With r²SCAN, we obtain for tetragonal HfPd6Ga (P4/mmm) a magnetic moment of 0.00 μB per formula unit.
Calculations on monoclinic Cu2ZnSiTeSe3 (Cm) with HSE06 yield a magnetic moment of 0.00 μB per formula unit.
Calculations on monoclinic Cr5O8 (C2) with r²SCAN+U (remark: the magnetic order is undecided) yield a magnetic moment of 0.00 μB per formula unit.
With rev-vdW-DF2, we obtain for ikunolite (Bi4S3) (R-3m) a magnetic moment of 0.00 μB per formula unit.